Calculated properties

Crystal	Theory	Remark	Theoretical insulator band gap [eV]
amorphous Ta0.5Tm0.5O1.71N0.19 on 4H-SiC	dielectric-dependent PBE0	a learned potential made the glass; 4f levels left out	5.03